Computed values

Ba3Tm2OsO9 (P-3m1) by r²SCAN → abs(ms) on Os (SOC, no 4f moments) 0.84 μ_B, total ms (with SOC, excl. 4f) 1.89 μB per formula unit
rhombohedral Rb₄Pr₃NpS₈ (R-3m) by r2SCAN+rVV10 → abs(ms) on Np (SOC, no 4f moments) 3.55 μ_B, total ms (with SOC, excl. 4f) 3.87 μB per formula unit
monoclinic Tl₃Ho₂PuS₆ (C2/m) by r2SCAN+rVV10 → abs(ms) on Pu (SOC, no 4f moments) 4.53 μ_B